r²SCAN predicts that orthorhombic NaYbSiO4 (space group Pnma, #62) (at a temperature of 300 K) has a κ_lat of 5.4 W/mK, an isotope-pure lattice thermal conductivity (LTC) of 5.4 W/mK, a lattice contribution to the thermal conductivity with 100 nm grains of 3.5 W/mK, a lattice component of thermal diffusivity of 2.3 mm²/s, a ρc_v of 2.37 MJ/(m³ K) and an anharmonic linewidth/frequency (heat-capacity-weighted, %) of 1.6.